At the r2SCAN+rVV10 level, Ca3GeO5 (P4/ncc) shows a magnetic moment of 0.00 μB/formula unit.
At the r2SCAN level, Ta3Os3SiB2 (P-62m) shows a magnetic moment of 0.00 μB/formula unit.
According to r2SCAN, CaPt4Ge2 (P42/mnm) has a magnetic moment of 0.00 μB/formula unit.
According to r2SCAN, YPdZn2 (Pmmn) has a magnetic moment of 0.00 μB/formula unit.
According to r2SCAN, InTaN2 (Pna21) has a magnetic moment of 0.00 μB/formula unit.
According to r2SCAN, barium ruthenium trioxide (BaRuO3) (P21/m) has a magnetic moment of 0.00 μB/formula unit.
According to r2SCAN, KBa3SbO6 (R-3c) has a magnetic moment of 0.00 μB/formula unit.
According to r2SCAN, Co2Rh3Be4 (I4/mmm) has a magnetic moment of 3.50 μB/formula unit.
At the r2SCAN+rVV10 level, AgCuMgSiTe4 (I-4) shows a magnetic moment of 0.00 μB/formula unit.
According to r2SCAN, La4PdCu3 (Pm) has a magnetic moment of 0.00 μB/formula unit.
At the r2SCAN level, TaCo4Au (F-43m) shows a magnetic moment of 5.96 μB/formula unit.
At the HSE06 level, Ba2MnS4 (Fmmm) (remark: not the ground state) shows a magnetic moment of 0.33 μB/formula unit.
At the r2SCAN level, rock-salt europous oxide shows a magnetic moment of 6.97 μB/formula unit.
According to r2SCAN+rVV10, YNiGa4Ge2 (R-3m) has a magnetic moment of 0.00 μB/formula unit.
According to LDA+SOC, MnCoTe (F-43m) has a magnetic moment of 4.00 μB/formula unit.
According to r2SCAN+rVV10, NaYCl4 (Imma) has a magnetic moment of 0.00 μB/formula unit.